{"formula": "BaAg4Ga2", "sg": "Cmmm", "xc": "r2SCAN meta-GGA", "elastic tensor component C44 [GPa]": 32.5, "elastic tensor component C55 [GPa]": 10.6, "elastic tensor component C66 [GPa]": 40.7}
{"formula": "RuCu2Br6", "sg": "No. 148", "xc": "r2SCAN+rVV10", "lowest Γ-point phonon frequency excluding acoustic modes (imaginary reported as negative) [cm^-1]": -34.99}
{"formula": "BeLuCsSe3", "sg": "No. 63", "xc": "r2SCAN+rVV10 shifted to the HSE06 gap", "RI (long-wavelength limit)": 2.26, "ion-clamped dielectric constant": 5.09, "real part of the complex refractive index at 589 nm": 2.36, "long-wavelength refractive-index anisotropy": 0.098, "optical birefringence at 589 nm": 0.135, "Abbe number Vd": 15}
{"formula": "Ti8C3N2", "sg": "C2/m", "case": "Bi substituting for Ti (next to 3 C and 1 N), 1 in 16", "xc": "r2SCAN+rVV10+SOC", "remark": "doubtful: it includes the strain energy of another functional's geometry", "substitutional energy [eV]": 6.3}
{"formula": "ZnPdHo", "sg": "No. 189", "xc": "r2SCAN meta-GGA", "number of electrons in occupied 5d states per Ho atom": 2.3, "occupied Ho 5d band center relative to the Fermi level [eV]": -2.47, "number of electrons in occupied 4d states per Pd atom": 9.4, "occupied Pd 4d band center relative to the Fermi level [eV]": -3.62, "number of electrons in occupied 3d states per Zn atom": 10, "occupied Zn 3d band center relative to the Fermi level [eV]": -7.31}
{"formula": "ScLa2BaO5", "sg": "No. 71", "xc": "r2SCAN meta-GGA", "Ba local moment [μ_B]": 0.08, "La local moment [μ_B]": 0.05}
{"formula": "BiCs3O3(100) slab", "sg": "No. 198", "case": "terminated by O over Cs, BiO and Cs2O", "xc": "r2SCAN+rVV10", "position of filled surface states above the valence band edge [eV]": 0.56, "surface LUMO depth below the bulk conduction band minimum [eV]": 0.54, "direction-averaged surface stress (tensile positive) [N/m]": 0.2}
{"formula": "PuSc6O12", "sg": "No. 148", "xc": "HSE06 hybrid DFT", "calculated band gap [eV]": 2.8}
{"formula": "C16H10CoN12", "sg": "No. 12", "xc": "r2SCAN+rVV10", "⟨q_Bader⟩(Co) [e]": 1.46, "⟨q_Bader⟩(C) [e]": 0.53, "⟨q_Bader⟩(N) [e]": -0.97, "⟨q_Bader⟩(H) [e]": 0.17}
{"formula": "PrTeCl", "sg": "No. 129", "xc": "r2SCAN+rVV10", "effective mass of conduction electrons within the a–b plane [m0]": 0.30, "electron effective mass me* along the c direction [m0]": 0.82}
{"formula": "NbWSeTe3", "sg": "No. 156", "case": "+2.25% shear deformation between [1-100] and [11-20]", "xc": "TM", "mean density of states in a window of roughly ±0.4 eV centred on EF [states/eV per atom]": 0.495}
{"formula": "La2FeSbO7", "sg": "Imma", "xc": "r2SCAN meta-GGA", "antiferromagnetic-to-paramagnetic transition temperature [K]": 138, "TMF [K]": 296, "θCW [K]": -276, "magnon bandwidth W [meV]": 33, "highest magnon speed [km s⁻¹]": 17, "magnon velocity (minimum) [km s⁻¹]": 6.9}